Computed values

Fm-3m Au(111) on P63/m Sr3GaN3(0001) by r2SCAN+rVV10 with HSE06 band edges (remark: this method failed a lab check: a barrier's change between two metals on one substrate) -> Φ_Bn 0.0222 eV, Φ_Bp 1.40 eV
film of TmTl(111) on monoclinic ZrO2(110) by r2SCAN+rVV10 with HSE06 band edges (remark: this method failed a lab check: a barrier's change between two metals on one substrate; 4f levels left out) -> Φ_Bn 0.611 eV, Φ_Bp 4.59 eV
film of bcc W(100) on SrO(100) by r2SCAN+rVV10 with HSE06 band edges (remark: this method failed a lab check: a barrier's change between two metals on one substrate) -> Φ_Bn 0.561 eV, Φ_Bp 4.21 eV
Ge(100)/PdSb interface by r2SCAN with HSE06 band edges (remark: this method failed its lab check) -> Φ_Bn 0.66 eV, Φ_Bp -0.01 eV
germanium replacing silicon at the interface of C54 TiSi2(010) on Si(001), 1.35×10¹⁴ atoms/cm² by r²SCAN (remark: an idealized interface; this method failed its lab check) -> Schottky barrier height for electrons 0.27 eV, hole Schottky barrier height 0.51 eV
Pm-3m ZrIr3(100) on Fm-3m MgS(100) by r2SCAN+rVV10 with HSE06 band edges (remark: this method failed a lab check: a barrier's change between two metals on one substrate) -> Φ_Bn 0.95 eV, Φ_Bp 2.89 eV
Fm-3m NbN(100) on R3m BaTiO3(11-20) by r2SCAN+rVV10 with HSE06 band edges (remark: this method failed a lab check: a barrier's change between two metals on one substrate) -> Φ_Bn 0.206 eV, Φ_Bp 3.46 eV
film of TiSi(001) on MgF2(110) by r2SCAN+rVV10 with HSE06 band edges (remark: this method failed a lab check: a barrier's change between two metals on one substrate) -> Φ_Bn 2.39 eV, Φ_Bp 7.24 eV
SiGe(110)/RuB2 interface by r2SCAN with HSE06 band edges (remark: this method failed its lab check) -> Φ_Bn 0.82 eV, Φ_Bp 0.22 eV
Ga2AsP(110)/ZrSi2 interface by r2SCAN with HSE06 band edges (remark: this method failed a lab check: a barrier's change between two contacts on one III–V crystal; this method failed a lab check: a barrier's change between two nitrides or other such compounds on Si or Ge) -> Φ_Bn 1.05 eV, Φ_Bp 0.75 eV
Immm Nb3B4(001) on Fd-3m Ca2Ta2O7(100) by r2SCAN+rVV10 with HSE06 band edges (remark: this method failed a lab check: a barrier's change between two metals on one substrate) -> Φ_Bn 1.51 eV, Φ_Bp 2.21 eV
film of ErAs(100) on MgB4(101) by r2SCAN+rVV10 with HSE06 band edges (remark: this method failed a lab check: a barrier's change between two metals on one substrate; 4f levels left out) -> Φ_Bn 0.84 eV, Φ_Bp -0.17 eV